Within the study of adsorption in HSE06 (starting from r2SCAN+rVV10's structures), the Ag2HgSnTe4(101) surface in I-4 is found to have an adsorption energy of CO by HSE06 of -0.14 eV.